Computed values

Tl2CdGeTe4 in I-42m was studied in r2SCAN+SOC (remark: The undoped crystal's own electrons and holes change the coefficient by 10 μV/K or more up to 10¹⁹ per cm³ at 600 K and up to 10¹⁹ at 900 K, and the second set's often at heavier doping and lower temperature too. Those values, of which some even have their sign reversed, hang on the gap, and on giving electrons and holes the same relaxation time. r2SCAN usually makes a gap too narrow. HSE06 gives these bands a gap of 0.59 eV), where its intrinsic conductivity normalised by the relaxation time τ at 300 K equals 0.00092 ×10¹⁸ per Ω m s, its intrinsic conductivity normalised by the relaxation time τ at 600 K equals 0.13 ×10¹⁸ per Ω m s and its intrinsic conductivity normalised by the relaxation time τ at 900 K equals 0.83 ×10¹⁸ per Ω m s. Within r2SCAN+SOC, orthorhombic CaYCuSe3 in Cmcm is found to have a σa/τ (undoped, 600 K) of 3.5e-05 ×10¹⁸ per Ω m s, a σa/τ (undoped, 900 K) of 0.0044 ×10¹⁸ per Ω m s, an intrinsic electrical conductivity in the b direction divided by the relaxation time at 600 K of 1.2e-05 ×10¹⁸ per Ω m s, an intrinsic electrical conductivity in the b direction divided by the relaxation time at 900 K of 0.0014 ×10¹⁸ per Ω m s, an intrinsic c-axis conductivity per unit relaxation time (σc/τ) at T = 600 K of 2e-05 ×10¹⁸ per Ω m s and an intrinsic c-axis conductivity per unit relaxation time (σc/τ) at T = 900 K of 0.0021 ×10¹⁸ per Ω m s. CaZnAsF in P4/nmm was studied in HSE06+SOC, where its intrinsic conductivity normalised by the relaxation time τ at 900 K equals 0.00013 ×10¹⁸ per Ω m s. Within r2SCAN+SOC, SbAsTe3 in C2/m (remark: The undoped crystal's own electrons and holes change the coefficient by 10 μV/K or more up to 10¹⁸ per cm³ at 300 K, up to 10¹⁹ at 600 K and up to 10²⁰ at 900 K, and the second set's often at heavier doping and lower temperature too. Those values, of which some even have their sign reversed, hang on the gap, and on giving electrons and holes the same relaxation time. r2SCAN usually makes a gap too narrow. HSE06 gives these bands a gap of 0.35 eV) is found to have a smallest eigenvalue of the σ/τ tensor at zero doping and 300 K of 0.060 ×10¹⁸ per Ω m s, a smallest eigenvalue of the σ/τ tensor at zero doping and 600 K of 0.85 ×10¹⁸ per Ω m s and a smallest eigenvalue of the σ/τ tensor at zero doping and 900 K of 2.8 ×10¹⁸ per Ω m s. Zr2RuPdSb2 in I-42d was studied in HSE06+SOC, where its intrinsic conductivity normalised by the relaxation time τ at 600 K equals 0.00011 ×10¹⁸ per Ω m s and its intrinsic conductivity normalised by the relaxation time τ at 900 K equals 0.0091 ×10¹⁸ per Ω m s. Within r2SCAN+SOC, tetragonal IrTaO4 in I41md (remark: The undoped crystal's own electrons and holes change the coefficient by 10 μV/K or more up to 10¹⁸ per cm³ at 900 K, and the second set's often at heavier doping and lower temperature too. Those values hang on the gap, and on giving electrons and holes the same relaxation time. r2SCAN usually makes a gap too narrow. HSE06 gives these bands a gap of 2.34 eV) is found to have an intrinsic conductivity normalised by the relaxation time τ at 600 K of 6.4e-05 ×10¹⁸ per Ω m s and an intrinsic conductivity normalised by the relaxation time τ at 900 K of 0.0061 ×10¹⁸ per Ω m s. trigonal Ba2SrTe3 in P-3m1 was studied in r2SCAN+SOC, where its σa/τ (undoped, 900 K) equals 0.00022 ×10¹⁸ per Ω m s and its intrinsic c-axis conductivity per unit relaxation time (σc/τ) at T = 900 K equals 0.00021 ×10¹⁸ per Ω m s. Within r2SCAN+SOC, tetragonal lanthanum copper oxytelluride in P4/nmm is found to have an intrinsic conductivity normalised by the relaxation time τ at 600 K of 1.1e-05 ×10¹⁸ per Ω m s and an intrinsic conductivity normalised by the relaxation time τ at 900 K of 0.0014 ×10¹⁸ per Ω m s. Within r2SCAN+SOC, monoclinic palladium disulfide in C2/m (remark: The undoped crystal's own electrons and holes change the coefficient by 10 μV/K or more up to 10¹⁹ per cm³ at 300 K, up to 10²⁰ at 600 K and up to 10²⁰ at 900 K, and the second set's often at heavier doping and lower temperature too. Those values, of which some even have their sign reversed, hang on the gap, and on giving electrons and holes the same relaxation time. r2SCAN usually makes a gap too narrow. HSE06 gives these bands a gap of 0.84 eV) is found to have an intrinsic conductivity normalised by the relaxation time τ at 300 K of 0.14 ×10¹⁸ per Ω m s, an intrinsic conductivity normalised by the relaxation time τ at 600 K of 2.1 ×10¹⁸ per Ω m s and an intrinsic conductivity normalised by the relaxation time τ at 900 K of 6.6 ×10¹⁸ per Ω m s. Within r2SCAN+SOC, tetragonal RbInTe2 in I4/mcm is found to have a σa/τ (undoped, 600 K) of 2.8e-05 ×10¹⁸ per Ω m s, a σa/τ (undoped, 900 K) of 0.0028 ×10¹⁸ per Ω m s, an intrinsic c-axis conductivity per unit relaxation time (σc/τ) at T = 600 K of 3.4e-05 ×10¹⁸ per Ω m s and an intrinsic c-axis conductivity per unit relaxation time (σc/τ) at T = 900 K of 0.0040 ×10¹⁸ per Ω m s. rhombohedral gallium telluride in R3m was studied in r2SCAN+SOC (remark: The undoped crystal's own electrons and holes change the coefficient by 10 μV/K or more up to 10¹⁸ per cm³ at 600 K and up to 10¹⁹ at 900 K, and the second set's often at heavier doping and lower temperature too. Those values hang on the gap, and on giving electrons and holes the same relaxation time. r2SCAN usually makes a gap too narrow. HSE06 gives these bands a gap of 0.87 eV), where its intrinsic conductivity normalised by the relaxation time τ at 300 K equals 4.8e-05 ×10¹⁸ per Ω m s, its intrinsic conductivity normalised by the relaxation time τ at 600 K equals 0.025 ×10¹⁸ per Ω m s and its intrinsic conductivity normalised by the relaxation time τ at 900 K equals 0.25 ×10¹⁸ per Ω m s. Within r2SCAN+SOC, trigonal Bi4SnS7 in P-3m1 (remark: The undoped crystal's own electrons and holes change the coefficient by 10 μV/K or more up to 10¹⁸ per cm³ at 300 K, up to 10²⁰ at 600 K and up to 10²⁰ at 900 K, and the second set's often at heavier doping and lower temperature too. Those values, of which some even have their sign reversed, hang on the gap, and on giving electrons and holes the same relaxation time. r2SCAN usually makes a gap too narrow. HSE06 gives these bands a gap of 0.50 eV) is found to have a σa/τ (undoped, 300 K) of 0.037 ×10¹⁸ per Ω m s, a σa/τ (undoped, 600 K) of 1.1 ×10¹⁸ per Ω m s and a σa/τ (undoped, 900 K) of 3.4 ×10¹⁸ per Ω m s. orthorhombic Ca3SbAs in Pmmn was studied in HSE06+SOC, where its σa/τ (undoped, 600 K) equals 3.4e-05 ×10¹⁸ per Ω m s, its σa/τ (undoped, 900 K) equals 0.0033 ×10¹⁸ per Ω m s, its intrinsic electrical conductivity in the b direction divided by the relaxation time at 600 K equals 5.2e-05 ×10¹⁸ per Ω m s, its intrinsic electrical conductivity in the b direction divided by the relaxation time at 900 K equals 0.0045 ×10¹⁸ per Ω m s, its intrinsic c-axis conductivity per unit relaxation time (σc/τ) at T = 600 K equals 3.1e-05 ×10¹⁸ per Ω m s and its intrinsic c-axis conductivity per unit relaxation time (σc/τ) at T = 900 K equals 0.0035 ×10¹⁸ per Ω m s. orthorhombic La2ZnSnS5 in Cmc21 was studied in HSE06+SOC, where its intrinsic conductivity normalised by the relaxation time τ at 600 K equals 0.00014 ×10¹⁸ per Ω m s and its intrinsic conductivity normalised by the relaxation time τ at 900 K equals 0.0088 ×10¹⁸ per Ω m s. orthorhombic TiAsTe in Immm was studied in r2SCAN+SOC (remark: The undoped crystal's own electrons and holes change the coefficient by 10 μV/K or more up to 10²¹ per cm³ at 300 K, up to 10²¹ at 600 K and up to 10²¹ at 900 K, and the second set's often at heavier doping and lower temperature too. Those values, of which some even have their sign reversed, hang on the overlap, and on giving electrons and holes the same relaxation time. r2SCAN can close a real gap. HSE06 gives these bands no gap), where its intrinsic c-axis conductivity per unit relaxation time (σc/τ) at T = 300 K equals 36 ×10¹⁸ per Ω m s, its intrinsic c-axis conductivity per unit relaxation time (σc/τ) at T = 600 K equals 38 ×10¹⁸ per Ω m s and its intrinsic c-axis conductivity per unit relaxation time (σc/τ) at T = 900 K equals 41 ×10¹⁸ per Ω m s. tetragonal indium bismuthide in P4/nmm was studied in r2SCAN+SOC (remark: The undoped crystal's own electrons and holes change the coefficient by 10 μV/K or more up to 10²⁰ per cm³ at 300 K, up to 10²¹ at 600 K and up to 10²¹ at 900 K, and the second set's often at heavier doping and lower temperature too. Those values hang on the overlap, and on giving electrons and holes the same relaxation time. r2SCAN can close a real gap. HSE06 gives these bands no gap), where its intrinsic conductivity normalised by the relaxation time τ at 300 K equals 61 ×10¹⁸ per Ω m s, its intrinsic conductivity normalised by the relaxation time τ at 600 K equals 68 ×10¹⁸ per Ω m s and its intrinsic conductivity normalised by the relaxation time τ at 900 K equals 79 ×10¹⁸ per Ω m s.